Compound	Space group	Theory	Remark	Result
C4 Cr4 N1 W1	R3̄m, rhombohedral	DFT-r2SCAN	-	cell volume V (hexagonal axes, Z = 3) 280.4 Å³; volume per atom 9.345 Å³
Cs3Cd2VSe6	C2/c	DFT-r2SCAN	-	volume of the unit cell (Z = 4) 1752 Å³; volume per atom 36.49 Å³
Pd9Ni2Se	P4/mmm	MACE-MPA-0 (machine-learned potential)	-	unit-cell volume (12 atoms) 178.3 Å³
Pt1 S2	P3̄m1, trigonal	GFN1-xTB (tight binding)	-	volume of the conventional unit cell 48.32 Å³; number of formula units Z 1; volume per atom 16.11 Å³
Hg3 Mg1 S2 Te2	Pm, monoclinic	PET-OMAD-S (machine-learned potential)	-	volume of the unit cell 233.0 Å³; number of formula units Z 1
Bi1 S2 Sb1 Te1	P2/m, monoclinic	HSE06+D3(BJ)	-	conventional cell volume 262.7 Å³; number of atoms in the cell 10
Ge1 Ru1 Sc1	P6̄2m, hexagonal	PET-OMAD-S (machine-learned potential)	-	unit cell volume 141.7 Å³; number of formula units Z 3
Sr3BiO3Cl3	Pnma	r²SCAN+rVV10	-	conventional cell volume (Z = 4) 871.6 Å³
Pt2 S1 Se3	C2/m, monoclinic	optB88-vdW	doubtful: it relaxed to a cell whose proportions differ from the given one's by over 8%	volume of the conventional unit cell 519.2 Å³; number of formula units Z 4; volume per atom 21.63 Å³
Ba3 Pt4 Sb4	Immm, orthorhombic	r²SCAN+rVV10	-	cell volume V 593.1 Å³; number of atoms in the cell 22
Si2 V1 W1	P4mm, tetragonal	PET-OMAD-S (machine-learned potential)	-	cell volume V (Z = 1) 53.21 Å³; volume per atom 13.30 Å³
Cu1 Fe6 Pt1	P4/mmm, tetragonal	DFT-PBEsol	-	cell volume V (Z = 1) 93.88 Å³
Be1 La3 S7 Ti1	P6₃, hexagonal	r²SCANh	-	unit cell volume (Z = 2) 538.8 Å³
Mg5 Pd6 Sn1	P2/m, monoclinic	DFT-PBEsol	-	volume of the unit cell 190.3 Å³; number of atoms in the cell 12; volume per atom 15.86 Å³
Hf4 Mo1 N4 V1	Cm, monoclinic	MACE-MPA-0 (machine-learned potential)	-	unit cell volume 256.1 Å³; number of atoms in the cell 20
Co3 Ru1 Sr8	Pm3̄m, cubic	MACE-MPA-0 (machine-learned potential)	-	cell volume V (12 atoms) 416.3 Å³